Simulation summary

NiSb2O4 [P42/mbc]
functional: r2SCAN+U
unit cell volume (28 atoms): 423.4 Å³

aragonite CaCO3 [Pnma]
functional: PBE+D3
volume of the unit cell: 226.4 Å³
number of atoms in the cell: 20

MoNi2Si3 [R3m]
functional: HSE06
cell volume (hexagonal axes): 242.9 Å³
number of atoms in the cell: 18

Tl2Ra2O5 [Cc]
functional: GGA-PBE
cell volume: 718.2 Å³
number of formula units Z: 4
volume per atom: 19.95 Å³